When Ga<sub>3</sub>WTi<sub>4</sub> (space group P4/mmm) is calculated with PET-OMat-S (machine-learned potential), the volume per atom is 15.9 Å^3/atom.
We ran DFT (r2SCAN) on Zn<sub>4</sub>Co<sub>3</sub> (space group R-3m) and found that its volume per atom is 12.4 Å^3/atom.
We ran SevenNet-0 (machine-learned potential) on Rh<sub>2</sub>Zr (space group P6<sub>3</sub>/mmc) and found that its volume per atom is 16.5 Å^3/atom.
When Sn3Se4 (space group R-3m) is calculated with r2SCAN+rVV10, the volume per atom is 26.4 Å^3/atom.